Simulation summary

With r2SCAN, we obtain for the (011) surface of Y3WO7 [C2221] a surface ionization energy of 3.1 eV.